Calculated properties

Task: estimate the DFT-PBEsol result for nickel(III) fluoride (space group Pm-3m, No. 221) (remark: doubtful).
Answer: total spin moment per formula unit 0.5 μB

Task: estimate the DFT-r2SCAN result for BiMn2F9 (space group P-3m1, No. 164) (remark: another spin order may be lower).
Answer: net magnetic moment 8.00 μB per formula unit

Q: What does DFT-PBE give for BaIrGe3 (space group I4mm)?
A: The magnetic moment is 0.00 μB/formula unit.

Task: estimate the DFT-r2SCAN result for MnFeB3 (space group Cmcm, No. 63).
Answer: magnetic moment 5.3 μB/formula unit

Q: What does v2-sregTM give for Fe2CuAl3 (space group P4/mmm)?
A: The magnetic moment is 0.05 μB/formula unit.

Task: estimate the DFT-r2SCAN result for BAsO3Se (space group P21).
Answer: M_tot 0.00 μB per formula unit

Q: What does DFT-r2SCAN give for YCd2 (space group P4/mmm, No. 123)?
A: The magnetic moment per formula unit is 0.15 μB.

Task: estimate the DFT-PBEsol result for LiFeBr4 (space group Cmmm, No. 65) (remark: doubtful: it relaxed to a cell whose proportions differ from the given one's by over 8%).
Answer: total spin moment 0.00 μB/formula unit

Task: estimate the DFT-r2SCAN result for dicalcium diarsenate (space group P-1, No. 2).
Answer: total spin moment 0.00 μB/formula unit

Task: estimate the r2SCAN+rVV10 result for PbSn(BO3)2 (space group R-3, No. 148).
Answer: magnetic moment 0.00 μB per formula unit

Task: estimate the DFT-r2SCAN result for WNF (space group P2_1/c, No. 14).
Answer: magnetic moment per formula unit 0.00 μB

Q: What does DFT-PBEsol give for Co4SnGe (space group Pmc2_1, No. 26) (remark: another spin order may be lower)?
A: The magnetic moment is 2.56 μB/formula unit.

Task: estimate the DFT-r2SCAN result for Sc2CoGa8 (space group P4/mmm).
Answer: net moment per formula unit 0.00 μB

Q: What does DFT-PBE give for KFe2Se3 (space group Cmcm) (remark: doubtful; other calculations of this phase find no net moment)?
A: The M_tot is 5.82 μB per formula unit.

Task: estimate the DFT-r2SCAN result for Li2CoSnS4 (space group Pc, No. 7).
Answer: total magnetic moment per formula unit 0.00 μB

Q: What does DFT-r2SCAN give for MgHf6N8 (space group Fm-3m, No. 225)?
A: The total spin moment is 0.00 μB/formula unit.

Q: What does DFT-r2SCAN give for Ti2Nb3Al15 (space group Immm)?
A: The magnetic moment is 0.00 μB per formula unit.

Task: estimate the r2SCAN+U result for Mg2V3O8 (space group P63mc) (remark: the magnetic order is undecided).
Answer: net moment per formula unit 3.00 μB

Q: What does HISS give for plutonium(III) hydride (space group P6_3/mmc, No. 194) (remark: other calculations of this phase find no net moment)?
A: The net moment per formula unit is 5.0 μB.

Task: estimate the DFT-PBEsol result for Li2PtAu (space group I4/mmm, No. 139).
Answer: total magnetic moment 0.00 μB per formula unit

Task: estimate the r2SCAN+rVV10 result for Rb2SrMgBi2 (space group Pmc21).
Answer: magnetic moment per formula unit 0.00 μB

Q: What does DFT-r2SCAN give for Sc6ZnAl3 (space group P2_1/m, No. 11)?
A: The net magnetic moment is 0.00 μB/formula unit.

Q: What does DFT-r2SCAN give for GdYb2SnN (space group P4/mmm)?
A: The magnetic moment per formula unit is 0.00 μB.

Q: What does WC give for Co2FeNi3 (space group P4/mmm, No. 123) (remark: another spin order may be lower)?
A: The magnetic moment is 7.75 μB per formula unit.